First-principles data

crystal	symmetry	method	result
Nb$_2$Re$_3$ intermetallic	C2/m	BLYP	unit-cell volume 167.1 Å³; number of atoms in the cell 10
yttrium chromium oxide (Y$_2$CrO$_6$)	I-42m	r2SCAN	conventional cell volume (Z = 2) 243.4 Å³
Ba$_2$UO$_2$(PO$_4$)$_2$	P-1	r2SCAN	cell volume V 476.7 Å³; number of atoms in the cell 30
Au$_3$SbBi$_2$	P3m1	PBEsol	cell volume (6 atoms) 161.9 Å³
Ba4P2O	Cmce	r2SCAN+rVV10	unit cell volume 880.0 Å³; number of formula units Z 4
barium strontium titanium oxide (BaSrTi$_2$O$_6$)	P4/mmm	MACE-MPA-0+D3(BJ) (machine-learned potential)	conventional cell volume (10 atoms) 124.4 Å³
hafnium titanium gallium silicide (Hf$_3$TiGa$_2$Si$_4$)	Cm	PET-MAD-S 1.6 (machine-learned potential)	unit-cell volume 328.6 Å³; number of atoms in the cell 20
B2 HfRu	Pm-3m	optB88-vdW	conventional cell volume 33.90 Å³; number of formula units Z 1
FeTaNbS6	P1	BEEF-vdW	cell volume V (Z = 1) 178.1 Å³
BN	P-6m2	GFN1-xTB (tight binding)	unit-cell volume 37.02 Å³; number of formula units Z 2
TaAl5	P6322	PET-OMat-S (machine-learned potential)	volume of the conventional unit cell 195.7 Å³; number of atoms in the cell 12
molybdenum nitride (Mo$_5$N$_6$)	P6$_3$/mcm	r2SCAN	conventional cell volume (22 atoms) 229.5 Å³; volume per atom 10.43 Å³
Ag$_3$Al$_5$ intermetallic	P4/mmm	EAM (force field)	volume of the conventional unit cell 133.8 Å³; number of formula units Z 1
cesium cobalt iron oxide (Cs$_3$CoFeO$_5$)	Pm	PBE+U	volume of the unit cell 452.8 Å³; number of atoms in the cell 20; volume per atom 22.64 Å³
NbFeSb	F-43m	PET-OMAD-S (machine-learned potential)	unit cell volume (Z = 4) 204.6 Å³; volume per atom 17.05 Å³
NbAu2Ag	P4/mmm	r2SCAN	volume of the conventional unit cell 69.46 Å³; number of atoms in the cell 4
potassium hafnium tantalum oxide (K$_2$HfTaO$_6$)	I4/mmm	PET-OMAD-S (machine-learned potential)	volume of the conventional unit cell (Z = 2) 267.1 Å³
hafnium nickel silicide (HfNi$_2$Si$_2$)	I4/mmm	PBEsol	volume of the unit cell (10 atoms) 132.3 Å³
gallium silicide (GaSi)	R-3m	r2SCAN	cell volume (hexagonal axes, Z = 6) 259.4 Å³
TiVGeSi$_3$	C2	PBE	conventional cell volume 167.3 Å³; number of atoms in the cell 12; volume per atom 13.94 Å³
HfZr3Nb2N6	P-6m2	PBEsol	unit cell volume 134.8 Å³; number of atoms in the cell 12; volume per atom 11.23 Å³
magnesium zinc selenide (Mg$_3$ZnSe$_4$)	P-43m	PET-OMAD-S (machine-learned potential)	cell volume 201.5 Å³; number of formula units Z 1; volume per atom 25.19 Å³
TlHF2	C2/m	SevenNet-0 (machine-learned potential)	unit cell volume (Z = 2) 159.7 Å³
BiSe	P63/mmc	GFN1-xTB (tight binding)	unit cell volume 97.65 Å³; number of atoms in the cell 4